Calculated properties

W (110) (Pm-3n)/BN (110) (F-43m) junction
functional: r2SCAN+rVV10
remark: this method failed a lab check: work of separation
work of separation per unit area: 2.98 J/m²